MoNbS6W (space group P3m1, trigonal), [11-20] axis strained uniaxially by +1.5%; HSE06+D3(BJ); density of states N(E) averaged over approximately E_F ± 0.2 eV: 0.222 states/eV per atom; ΔE vs. the undeformed cell: 2.504 meV atom⁻¹; uniaxial stress σ (positive in tension): 3.207 GPa
CuGaGeTe4 (space group I-4); r²SCAN and r²SCAN+rVV10; ion-clamped dielectric constant: 13.0; ε_0 − ε_∞: 2.03; RI: 3.60; double refraction: 0.026; below-bandgap Fresnel reflectance: 0.320; optical polarizability: 38.7 Å³ per formula unit